{"formula": "Ru₂Sb₃P", "sg": "Pm, no. 6", "xc": "r2SCAN", "mean phonon frequency [cm-1]": 189, "Debye temperature of the mean phonon frequency [K]": 363, "widest phonon gap [cm-1]": 17, "zero point energy [meV/atom]": 35.1, "isochoric specific heat at 298 K [J/(g K)]": 0.231}
{"formula": "Zr₃SiO₈", "sg": "I4̄2m, no. 121", "xc": "r2SCAN", "mean phonon frequency (Zr) [cm-1]": 226, "mean phonon frequency (Si) [cm-1]": 545, "mean phonon frequency (O) [cm-1]": 481}
{"formula": "In₄AsP₃", "sg": "Amm2, no. 38", "xc": "r²SCAN+rVV10", "mean phonon frequency (In) [cm-1]": 122, "mean phonon frequency (As) [cm-1]": 181, "mean phonon frequency (P) [cm-1]": 289}
{"formula": "intermetallic CaSn", "sg": "Cmcm, no. 63", "xc": "r2SCAN", "mean phonon frequency (Ca) [cm-1]": 147, "mean phonon frequency (Sn) [cm-1]": 100}
{"formula": "Ca3MgO4", "sg": "Cmmm", "xc": "r2SCAN", "mean phonon frequency (Ca) [cm-1]": 256, "mean phonon frequency (Mg) [cm-1]": 239, "mean phonon frequency (O) [cm-1]": 360}
{"formula": "PtSi3P2", "sg": "P1", "xc": "r2SCAN", "mean phonon frequency (Pt) [cm-1]": 137, "mean phonon frequency (Si) [cm-1]": 350, "mean phonon frequency (P) [cm-1]": 340}
{"formula": "barium neodymium ruthenium oxide (Ba₂NdRuO₆)", "sg": "C2/m, no. 12", "xc": "r2SCAN", "mean phonon frequency (Ba) [cm-1]": 89, "mean phonon frequency (Nd) [cm-1]": 155, "mean phonon frequency (Ru) [cm-1]": 266, "mean phonon frequency (O) [cm-1]": 364}
{"formula": "SrGeF", "sg": "R3̄m, no. 166", "xc": "r2SCAN", "mean phonon frequency (Sr) [cm-1]": 126, "mean phonon frequency (Ge) [cm-1]": 161, "mean phonon frequency (F) [cm-1]": 232}
{"formula": "VBSe3", "sg": "R-3", "xc": "r²SCAN+rVV10", "mean phonon frequency (V) [cm-1]": 193, "mean phonon frequency (B) [cm-1]": 563, "mean phonon frequency (Se) [cm-1]": 158}
{"formula": "intermetallic Na₂MgSn", "sg": "P6₃/mmc, no. 194", "xc": "r2SCAN", "mean phonon frequency (Na) [cm-1]": 135, "mean phonon frequency (Mg) [cm-1]": 191, "mean phonon frequency (Sn) [cm-1]": 91}
{"formula": "magnesium chromium sulfide (MgCr₅S₈)", "sg": "I4̄m2, no. 119", "xc": "r2SCAN", "mean phonon frequency (Mg) [cm-1]": 267, "mean phonon frequency (Cr) [cm-1]": 222, "mean phonon frequency (S) [cm-1]": 266}
{"formula": "silver zinc fluoride (Ag₆ZnF₈)", "sg": "R3̄, no. 148", "xc": "r2SCAN", "mean phonon frequency (Ag) [cm-1]": 85, "mean phonon frequency (Zn) [cm-1]": 189, "mean phonon frequency (F) [cm-1]": 223}
{"formula": "zinc tantalum niobium oxide (ZnTaNbO₆)", "sg": "P2₁2₁2, no. 18", "xc": "r2SCAN", "mean phonon frequency (Zn) [cm-1]": 165, "mean phonon frequency (Ta) [cm-1]": 178, "mean phonon frequency (Nb) [cm-1]": 256, "mean phonon frequency (O) [cm-1]": 455}
{"formula": "zirconium iron germanide (Zr₂Fe₃Ge)", "sg": "P6₃/mmc, no. 194", "xc": "r2SCAN", "mean phonon frequency (Zr) [cm-1]": 162, "mean phonon frequency (Fe) [cm-1]": 214, "mean phonon frequency (Ge) [cm-1]": 184}
{"formula": "kesterite Ag2ZnGeS4", "sg": "I-4", "xc": "r2SCAN", "mean phonon frequency (Ag) [cm-1]": 68, "mean phonon frequency (Zn) [cm-1]": 142, "mean phonon frequency (Ge) [cm-1]": 206, "mean phonon frequency (S) [cm-1]": 259}
{"formula": "Rb2GeS3", "sg": "C2/m", "xc": "r²SCAN+rVV10", "mean phonon frequency (Rb) [cm-1]": 70, "mean phonon frequency (Ge) [cm-1]": 208, "mean phonon frequency (S) [cm-1]": 215}